Computed values

Within derived from r2SCAN and from AFQMC on cohesion (with the RPA's size correction), AlZn₂O₂N in No. 36 is found to have an AFQMC cohesive energy density of 0.401 eV/Å³.